Within DFT-r2SCAN, the Ta 4f level in O6SnTa2 in C2/c (reference: tantalum, in space group 229) is found to have a binding energy from the valence band top of 24.74 eV, a binding energy shift of 3.14 eV, an initial state part of the shift of 1.53 eV and a screening part of the shift of 1.60 eV.
Within DFT-r2SCAN, the O 1s level in cubic scandium oxide in Ia-3 (reference: IrO2, in space group 136) is found to have a binding energy from the valence band top of 527.60 eV, a binding energy shift of -2.40 eV, an initial state part of the shift of -4.00 eV and a screening part of the shift of 1.60 eV.
The S 2p3/2 level in CdHg3S4 in I-42m was studied in DFT-HSE06, where its binding energy from the valence band top equals 160.30 eV.